Compound	Symmetry	System	Method	Remark	Total energy with respect to the P3m1 configuration with 30% unlike-atom pairs [meV per atom]
W4S3Se5	P3m1, no. 156	P3m1 order with 25% unlike pairs	DFT (PBE)	doubtful: it includes the strain energy of another functional's geometry	3.745